According to r2SCAN+rVV10, As2Au3Na3 [R-3m, no. 166] has a unit cell volume (hexagonal axes, Z = 3) of 537.8 Å³.
At the r2SCAN level, CdGa4P4Se [R3m, no. 160] shows a unit cell volume (hexagonal axes, 30 atoms) of 649.3 Å³ and a volume per atom of 21.64 Å³.